As3 Bi1 La2 Ni4 (P-4m2) was studied in r2SCAN meta-GGA, where its crystallographic density Dx equals 8.61 g/cm³.

VPtGa (F-43m) (on the lattice of TaPtGa) was studied in vdW-DF-C09, where its calculated bandgap energy equals 0.22 eV.

Bi3 Eu5 (P63/mcm) was studied in r2SCAN+rVV10, where its rigidity modulus equals 24.3 GPa, its elastic modulus equals 59.4 GPa, its Poisson's coefficient ν equals 0.22, its crystallographic density Dx equals 8.34 g/cm³, its K equals 34.0 GPa and its universal elastic anisotropy index equals 0.20.

Within DFT-LDA, Al6 Ni5 (Immm) is found to have a mean density of states in a window of roughly ±0.4 eV centred on EF of 0.403 states/eV per atom.

Within r2SCAN+rVV10, Ga1 Sb1 Se5 Sr2 (Cmc21) (at 600 K) is found to have a lattice thermal conductivity along the a axis within a single 100 nm grain of 1.0 W/m-K, a b-axis lattice thermal conductivity of a single 100 nm grain of 0.41 W/m-K and a lattice thermal conductivity along the c axis within a single 100 nm grain of 0.48 W/m-K.

Within dielectric-dependent PBE0, amorphous Zr0.8Sc0.2O1.9 on Ge (remark: a learned potential made the glass; this method failed its lab check) is found to have a calculated electronic band gap of the insulating layer of 5.725 eV.

Within r2SCAN meta-GGA, As4 Cu2 Fe2 Sr3 (P2/c) is found to have an E_form of -0.76 eV per atom.

Within r2SCAN+rVV10 with HSE06 band edges, TaN(11-20) (P-62m) deposited on tetragonal PbTiO3(100) (remark: this method failed a lab check: a barrier's change between two metals on one substrate) is found to have a Schottky barrier Φn of 0.819 eV and a Schottky barrier Φp of 2.04 eV.

Hf1 N1 Ta2 (P4/nmm) was studied in HSE06 hybrid DFT, where its min. optical phonon freq. at Γ (imag. as negative) equals 78.87 cm^-1.

Within r2SCAN+rVV10 with HSE06 band edges, orthorhombic SrCaSn(100) with a hexagonal ZnO(10-10) overlayer is found to have a valence band offset ΔEv (positive if lower in SrCaSn) of -2.80 eV and a conduction band offset ΔEc (positive if lower in SrCaSn) of -0.90 eV.

Within r2SCAN+rVV10, non-crystalline Zn–Ge–W–O (20.3 at.% Zn, 9.8 at.% Ge, 7.5 at.% W and 62.4 at.% O) (remark: a learned potential made the glass; this method failed its lab check; its conductivities tend to be low) is found to have a κAF(100 K) of 0.359 W/m-K, a κAF(150 K) of 0.452 W/m-K, a κAF(200 K) of 0.511 W/m-K, a κAF(250 K) of 0.551 W/m-K, a κAF(400 K) of 0.618 W/m-K and a κAF(500 K) of 0.640 W/m-K.

a S1 Se1 Tl2(001) slab (Fmmm) was studied in r2SCAN meta-GGA, where its surface ionization potential (IP) equals 4.64 eV.